[linear response in r2SCAN] ThB6 (Pm-3m): λep (r2SCAN) = 0.35